{"formula": "Pd2Te3Se", "sg": "P-3m1, trigonal", "xc": "r²SCAN", "net moment [μB/formula unit]": 0.00}
{"formula": "Sn2Fe", "sg": "P4/mmm, tetragonal", "xc": "PBE", "remark": "another spin order may be lower", "total spin moment [μB per formula unit]": 1.68}
{"formula": "CaLiPO4", "sg": "P6_1, hexagonal", "xc": "r²SCAN", "total magnetic moment [μB per formula unit]": 0.00}
{"formula": "Sn2Rh2La", "sg": "P4/nmm, tetragonal", "xc": "PBEsol", "total magnetic moment per formula unit [μB]": 0.00}
{"formula": "Sr4RhBi", "sg": "C2/c", "xc": "r²SCAN", "magnetic moment per formula unit [μB]": 0.20}
{"formula": "Sn2GaNb5", "sg": "I4/mcm, tetragonal", "xc": "r²SCAN", "total spin moment [μB per formula unit]": 0.00}
{"formula": "Ga2Ir2B", "sg": "Immm, orthorhombic", "xc": "r²SCAN", "total spin moment [μB/formula unit]": 0.00}
{"formula": "Cu5O4F", "sg": "P1, triclinic", "xc": "HSE06", "magnetic moment [μB per formula unit]": 0.00}
{"formula": "Fe7MnB4", "sg": "Cmm2, orthorhombic", "xc": "PBE", "remark": "another spin order may be lower", "total magnetic moment [μB per formula unit]": 12.18}
{"formula": "Sc3B4C", "sg": "Cm, monoclinic", "xc": "r²SCAN", "total magnetic moment [μB per formula unit]": 0.00}
{"formula": "Ni4Co3W", "sg": "I4/mmm, tetragonal", "xc": "PBEsol", "total spin moment [μB/formula unit]": 4.37}
{"formula": "NdIrAl4Si2", "sg": "P4/mmm", "xc": "PBE", "remark": "4f moments left out", "net magnetic moment per f.u. [Bohr magnetons]": 0.00}
{"formula": "Y3CaO2N2", "sg": "C2/m, monoclinic", "xc": "r²SCAN", "magnetic moment per formula unit [μB]": 0.00}
{"formula": "Sc2SnO2", "sg": "I4/mmm", "xc": "r²SCAN", "magnetic moment [μB per formula unit]": 0.00}
{"formula": "InMo3O6", "sg": "P-1", "xc": "r²SCAN", "magnetic moment [μB/formula unit]": 0.00}
{"formula": "CdPbO2", "sg": "P3_121, trigonal", "xc": "r2SCAN+rVV10", "net moment per formula unit [μB]": 0.00}
{"formula": "CaMnCoGe2", "sg": "I-4m2", "xc": "r²SCAN", "magnetic moment [μB per formula unit]": 2.30}
{"formula": "BaFe2Nb2(PO4)6", "sg": "R3", "xc": "r2SCAN+U", "total magnetic moment per formula unit [μB]": 0.00}
{"formula": "Pt7I8Br6", "sg": "Cmce, orthorhombic", "xc": "r²SCAN", "net magnetic moment [μB/formula unit]": 0.00}
{"formula": "BaIn2ZrSe6", "sg": "R-3m", "xc": "r²SCAN", "magnetic moment [μB per formula unit]": 0.00}
{"formula": "RhNiAcO6", "sg": "P312, trigonal", "xc": "r2SCAN+U", "total spin moment [μB/formula unit]": 0.00}
{"formula": "TiMgN2", "sg": "R-3m, rhombohedral", "xc": "r²SCAN", "magnetic moment [μB/formula unit]": 0.00}
{"formula": "quadruple perovskite Ti4Hg3PbO12", "sg": "Im-3, cubic", "xc": "r2SCAN+rVV10", "magnetic moment [μB per formula unit]": 0.00}
{"formula": "MnSrN2", "sg": "I-42d, tetragonal", "xc": "r²SCAN", "total spin moment [μB/formula unit]": 3.0}